compound & symmetry & method & result \\
\hline
YLa$_2$Tl$_3$S$_6$ & C2/m & r2SCAN+rVV10 & unit-cell volume (24 atoms) 667.2 Å³ \\
SnCaBaO$_4$ & Cmcm & DFT (PBEsol) & unit cell volume 419.5 Å³; number of atoms in the cell 28 \\
Ga$_2$CaAs$_2$O$_7$ & R32 & hybrid DFT (HSE06) & cell volume V (hexagonal axes, 36 atoms) 553.9 Å³ \\
Ca3YPt4 & I4/mmm & DFT (r2SCAN) & unit cell volume (Z = 2) 334.4 Å³ \\
Be4TeSe3 & P-43m & DFT (PBEsol) & cell volume 145.0 Å³; number of atoms in the cell 8; volume per atom 18.13 Å³ \\
Cd$_4$S$_3$Se & Cm & PBE+D3(BJ) & volume of the conventional unit cell (16 atoms) 412.4 Å³ \\
Hf$_2$PbBaO$_6$ & Pmm2 & SevenNet-0 (machine-learned potential) & volume of the unit cell 147.3 Å³; number of atoms in the cell 10 \\
Pt$_2$Th$_2$Te & I4/mmm & DFT (PBE) & cell volume 262.7 Å³; number of atoms in the cell 10 \\
matlockite-type SrBrF & - & DFT (r2SCAN) & unit cell volume (Z = 2) 131.8 Å³ \\
BeHg$_2$CdS$_4$ & Cm & MACE-MPA-0 (machine-learned potential) & cell volume (16 atoms) 368.1 Å³; volume per atom 23.01 Å³ \\
Si$_2$CGe & Fmm2 & DFT-LDA & unit-cell volume (16 atoms) 252.3 Å³ \\
B2 ScCu & Pm-3m & PET-OMAD-S (machine-learned potential) & unit-cell volume (Z = 1) 33.06 Å³ \\
AlFeLa$_2$O$_6$ & P4/mmm & PET-OMat-S (machine-learned potential) & unit cell volume 113.2 Å³; number of formula units Z 1 \\
SnCsClIBr & P4/mmm & DFT (PBE) & unit cell volume 849.3 Å³; number of atoms in the cell 20 \\
ZnRu$_2$W & Fm$\bar{3}$m & DFT (r2SCAN) & conventional cell volume (16 atoms) 224.5 Å³; volume per atom 14.03 Å³ \\
MgPd$_3$ & I4/mmm & r2SCAN+SOC & unit cell volume 121.9 Å³; number of formula units Z 2 \\
RbAuCl3 & C2/m & DFT (r2SCAN) & cell volume 593.3 Å³; number of formula units Z 4; volume per atom 29.66 Å³ \\
Co$_6$WTa & I4mm & DFT (PBEsol) & unit cell volume (Z = 2) 182.3 Å³ \\
Zn$_2$PdTi$_3$ & P4mm & DFT (r2SCAN) & cell volume V (Z = 1) 92.70 Å³ \\
Al$_3$IrLa & I4mm & vdW-DF-C09 & volume of the conventional unit cell (Z = 2) 200.1 Å³ \\
Ga$_2$Co & Cmcm & DFT (r2SCAN) & volume of the conventional unit cell (Z = 12) 486.7 Å³ \\
Hf$_3$MnN$_4$ & Pm$\bar{3}$m & DFT (r2SCAN) & volume of the conventional unit cell 90.96 Å³; number of formula units Z 1; volume per atom 11.37 Å³ \\
B$_4$N$_3$P & R$\bar{3}$m & PET-MAD-S 1.6+D3(BJ) (machine-learned potential) & unit-cell volume (hexagonal axes, Z = 6) 548.8 Å³; volume per atom 11.43 Å³ \\
Sn$_2$HfSiO$_8$ & Immm & SevenNet-0+D3(BJ) (machine-learned potential) & volume of the conventional unit cell (Z = 2) 270.7 Å³; volume per atom 11.28 Å³ \\
RhAgS$_2$ & R$\bar{3}$m & DFT (PBEsol) & unit-cell volume (hexagonal axes, 12 atoms) 225.8 Å³; volume per atom 18.82 Å³ \\
In2Se & Fmm2 & DFT (r2SCAN) & conventional cell volume 343.9 Å³; number of formula units Z 4 \\
Sn$_3$La$_6$N$_2$ & I4/mmm & DFT (r2SCAN) & unit-cell volume 659.8 Å³; number of atoms in the cell 22 \\
hexagonal LiI & - & r2SCAN+rVV10 & unit-cell volume (4 atoms) 128.4 Å³; volume per atom 32.10 Å³ \\
Zn3MoO6 & R3 & PET-MAD-S 1.6 (machine-learned potential) & unit cell volume (hexagonal axes, 30 atoms) 324.4 Å³ \\
TiRe & Pm-3m & DFT (PBEsol) & unit cell volume 29.32 Å³; number of formula units Z 1 \\
SnBiAu$_2$ & P$\bar{6}$m2 & DFT-LDA & unit cell volume (Z = 1) 93.48 Å³ \\
AlGaSeS$_2$ & Cmc2$_1$ & HSE06+D3 & unit cell volume 395.2 Å³; number of formula units Z 4 \\